Compound & Space group & Functional & Result \\
\hline
Nb$_{2}$Fe$_{2}$YCa$_{2}$NaO$_{12}$ & Cc, #9 & r2SCANh & total spin moment per formula unit 0.00 μB \\
PdRb$_{2}$H$_{4}$ & P4$_{2}$/mnm, #136 & r2SCAN meta-GGA & magnetic moment 0.00 μB per formula unit \\